According to LDA, a germanium dopant on a palladium site (site 1 of 2) in alpha-Pd3Nb (16.7% Ge) has a density of states within about 0.4 eV of the Fermi energy of 0.627 states/eV per atom.

According to HSE, tetragonal AuPdTi2Zr2 (space group I-4m2, No. 119) has a density of states within about 0.4 eV of the Fermi energy of 0.502 states/eV per atom and a ΔE_mix vs. P4/mmm Zr4PdAu and P4/mmm Ti4PdAu of 44.33 meV/atom.

At the revTPSS level, cubic BiNi4In4Sb3 (space group P-43m, No. 215) shows a density of states within about 0.4 eV of the Fermi energy of 0.432 states/eV per atom.

At the HISS level, triclinic NiAlMo8W2 (space group P-1, No. 2) shows a density of states within about 0.4 eV of the Fermi energy of 0.519 states/eV per atom and a ΔE_mix vs. C2/m WMo4Al and C2/m WMo4Ni of 9.287 meV/atom.

According to r²SCAN+D3(BJ), a neutral oxygen interstitial in orthorhombic NbMo2TiS8 (space group Imm2, No. 44) (24-atom cell) has a density of states within about 0.4 eV of the Fermi energy of 0.161 states/eV per atom, a degree of spin polarisation around E_F of -7.62 %, a M_tot per cell of 1.944 μ_B and a maximum local spin moment of 0.413 μ_B.

According to r²SCAN, a neutral missing scandium atom (site 1 of 3) in trigonal Co3ZrSc2 (space group P-3m1, No. 164) (36-atom cell) has a density of states within about 0.4 eV of the Fermi energy of 0.521 states/eV per atom, a degree of spin polarisation around E_F of -0.83 %, a M_tot per cell of 6.976 μ_B and a maximum local spin moment of 1.175 μ_B.

At the HSEsol level, Ni12AlSb3 (space group P4/mmm) shows a density of states within about 0.4 eV of the Fermi energy of 0.365 states/eV per atom.

At the r²SCAN level, monoclinic RhFe5Hf6 (space group C2/m, No. 12) shows a density of states within about 0.4 eV of the Fermi energy of 0.483 states/eV per atom, a degree of spin polarisation around E_F of 42.88 % and a maximum local spin moment of 0.889 μ_B.

At the r²SCAN level, a neutral Ru vacancy in La2Ru2Al (space group Immm) (35-atom cell) shows a density of states within about 0.4 eV of the Fermi energy of 0.680 states/eV per atom.

At the N12 level, trigonal Sn2Ge9Pb (space group P3m1, No. 156) shows a density of states within about 0.4 eV of the Fermi energy of 0.111 states/eV per atom.

According to r²SCAN, tetragonal Zn3AuAgRh (space group I4/mmm, No. 139) has a density of states within about 0.4 eV of the Fermi energy of 0.250 states/eV per atom, an arithmetic mean of the Voigt and Reuss shear moduli of 41.80 GPa, an aggregate Young's modulus Y (VRH) of 113.6 GPa, a ΔE_mix vs. P4/mmm RhAu2Zn3 and P4/mmm RhAg2Zn3 of -17.63 meV/atom, a Hill-averaged Poisson ratio of 0.359 and a longitudinal acoustic velocity (polycrystalline average) of 4.104 km/s.

At the r²SCAN level, Nb4TiC3 (space group P63/mmc) shows a density of states within about 0.4 eV of the Fermi energy of 0.628 states/eV per atom.